Simulation summary

Crystal	Space group	System	Method	Remark	Result
P6/mmm MgB2(0001) on P63/mmc NbSe2(0001)	-	-	r2SCAN+rVV10	-	work of interfacial separation 1.99 J/m^2; minimum atom–atom distance between film and substrate 2.46 Å; work function of the film minus that of the substrate -1.47 eV
CaCuSF	P4/nmm	holes	HSE06+SOC	-	absolute Seebeck coefficient S(T = 300 K) at doping level N = 1e+18 cm⁻³ 669 μV K⁻¹; absolute Seebeck coefficient S(T = 300 K) at doping level N = 1e+19 cm⁻³ 471 μV K⁻¹; absolute Seebeck coefficient S(T = 300 K) at doping level N = 1e+20 cm⁻³ 273 μV K⁻¹; absolute Seebeck coefficient S(T = 300 K) at doping level N = 1e+21 cm⁻³ 84 μV K⁻¹
SrErCuS3	Cmcm	-	r2SCAN	-	electron effective mass m_e* along the a direction 0.37 m_e; electron m* (∥ b) 0.86 m_e; electron effective mass along the c axis 0.99 m_e
C11H10Cu2I2N2S	P-1	V_H center, chemical potentials from equilibrium with the compound's decomposition products, position 2i, (x, y, z) = (0.02, 0.3, 0.03)	r2SCAN+rVV10 with HSE06 band edges	further charges may be stable	formation energy E_f of the defect with charge 0 for a Fermi level at the top of the valence band 2.20 eV; formation energy E_f of the defect with charge -1 for a Fermi level at the top of the valence band 3.50 eV
In3P2	R-3m	in the unit cell of In3As2	PET-OMAD-S (machine-learned potential)	-	min. optical phonon freq. at Γ (imag. as negative) 42.55 1/cm
La2InN	Cmcm	-	HSE06	-	cutoff MFP giving half of the total lattice thermal conductivity at 300 K by the BTE with the HSE06 hybrid functional 10.7 nm; relative contribution of four-phonon processes to the scattering of heat-carrying modes at 300 K, from the Boltzmann transport equation with HSE06 12.1 %
HfTiTaN3	I4mm	-	MACE-MPA-0 (machine-learned potential)	-	min. optical phonon freq. at Γ (imag. as negative) 90.86 1/cm
C40H24F4N2O8Ru2	P-1	-	r2SCAN+rVV10	-	bulk modulus under hydrostatic loading 9.2 GPa